Computed values

DFT-r2SCAN gives Ti4CBi2N [P-3m1] an EFG V_zz (N) of -0.48 ×10²¹ V/m², an asymmetry parameter η of the N EFG tensor of 0.00, a magnitude of e²qQ/h at the N site of 0.238 MHz and a highest ν_NQR(N) of 0.179 MHz. r2SCAN+rVV10 gives Ba8NSe3S3 [R-3m] a calculated bandgap energy of 0.00 eV. r2SCAN+rVV10 predicts that NaBiZnTe3 [P2_1/m] has an EFG V_zz (Na) of 0.44 ×10²¹ V/m², an asymmetry parameter η of the Na EFG tensor of 0.18, a magnitude of e²qQ/h at the Na site of 1.10 MHz, a highest ν_NQR(Na) of 0.554 MHz, an EFG V_zz (Bi) of -6.74 ×10²¹ V/m² and an asymmetry parameter η of the Bi EFG tensor of 0.84. r2SCAN+rVV10 predicts that BaCrF5 [P2_12_12_1] has a bulk modulus of 59 GPa.